First-principles data

Q: What does r2SCAN and r2SCAN+rVV10 give for GeSbF5 [P1]?
A: The static relative permittivity is 12.

Q: What does LDA give for Na2LiTlI4 [Cmmm] (-0.5% biaxial strain in the (010) plane)?
A: The static relative permittivity is 12.

Task: estimate the r2SCAN and r2SCAN+rVV10 result for Ca2ZnBiAs [P21/m].
Answer: static relative permittivity 19